Simulation summary

[HSE06] In5N2P2Sb [I-4m2]: calculated band gap = 0.00 eV
[r2SCAN] ordered Rb1.5K0.5CdH4 [P-3m1, #164]: energy above hull (E_hull) = 22 meV per atom, energy of cohesion = 1.92 eV atom⁻¹, mass density = 3.03 g/cc
[r²SCAN+rVV10] Tl4GeCl6 [Cc, #9]: average QTAIM charge of Tl = 0.74 e, average QTAIM charge of Ge = 1.12 e, average QTAIM charge of Cl = -0.68 e
[r2SCAN] RbMgSb [P4/nmm], at 0.5 GPa: volume strain εV = -2.084 %
[r2SCAN] Mg3Pd2Ga [Fd-3m, #227] (remark: metallic, and in good metals electrons carry most of the heat): B/G = 2.15, longitudinal speed of sound = 5.09 km/s, transverse wave speed cT = 2.73 km/s, Debye-averaged speed of sound = 3.05 km/s, ΘD = 351 K, κL,min = 0.88 W m⁻¹ K⁻¹
[r²SCAN with HSE06 band edges] RTP (RbTiO(PO4)), tantalum substitutional on titanium, site 4a: 0.13 0.5 0.57 (remark: further charges may be stable; Its formation energy is below zero at every Fermi level, so either the crystal takes up this defect in bulk, or a competing phase that would limit it isn't listed): charge-state transition level (0/+) referenced to the VBM = 3.63 eV, charge-state transition level (0/+) under the CBM = 1.16 eV
[r2SCAN] FeNbO4 [Pnc2, #30], lattice parameters set to ScNbO4 values: calculated band gap = 1.35 eV [experiment: unstrained FeNbO4 (phase not stated): band gap 2.05 eV (indirect, photoelectrolysis quantum efficiency)]
[r²SCAN+U+rVV10] RbMnFeCl5 [C2/c, #15]: energy above hull (E_hull) = 48 meV per atom, mass density = 2.90 g/cc
[r²SCAN+rVV10] tetragonal strontium tungstate (101)/rhombohedral alumina(01-12): work of separation W_sep = 0.939 J/m^2, minimum atom–atom distance between film and substrate = 1.88 Å, dipole-induced potential shift at the interface = -1.99 eV
[LDA] ZnSiN2 [R-3m, #166]: bulk elastic modulus = 265 GPa
[r²SCAN with spin–orbit coupling] AgNbS3 [Cmcm, #63], holes in the valence band (remark: The undoped crystal's own electrons and holes change the coefficient by 10 μV/K or more up to 10¹⁹ per cm³ at 300 K, up to 10²⁰ at 600 K and up to 10²⁰ at 900 K, and the second set's often at heavier doping and lower temperature too. Those values hang on the overlap, and on giving electrons and holes the same relaxation time. r2SCAN can close a real gap. HSE06 gives these bands a gap of 0.29 eV): max. power factor/τ (Seebeck magnitude ≥ 100 μV/K, T = 900 K) = 21 ×10¹⁰ W/(m K² s)
[r²SCAN+rVV10] CdIn2SiAs4 [I-42m]: shortest Si–As distance = 2.36 Å, shortest In–As distance = 2.63 Å, shortest Cd–As distance = 2.66 Å
[HSE06 with spin–orbit coupling] Ba2Sb2O2Se3 [C2/m, #12]: Seebeck coefficient along the most conductive principal axis at 900 K without doping = -460 uV/K, Seebeck coefficient S of the undoped material at 900 K along the axis of second-highest conductivity = 839 uV/K, thermoelectric power of the undoped crystal along its least conducting principal axis at 900 K = 695 uV/K
[r²SCAN+rVV10] ZnIn2Te2S2 [P1, #1], at 300 kelvin: cubic-to-harmonic force ratio in percent at classical thermal displacements = 20, percentage of the inverse lifetime of heat-carrying phonons due to four-phonon collisions = 11, tunnelling contribution as a percentage of thermal conductivity = 1
[r²SCAN+rVV10] GeOF2 [C2/m]: electron effective mass me* along the b direction = 0.34 m_e, electron effective mass at 10° from the c axis = 0.67 m_e, effective mass of electrons at an angle of 10° to the normal of the (100) plane = 0.74 m_e
[r²SCAN+U] CoFeF4 [P2_1/c, #14]: average QTAIM charge of Co = 1.56 e, average QTAIM charge of Fe = 1.61 e, average QTAIM charge of F = -0.79 e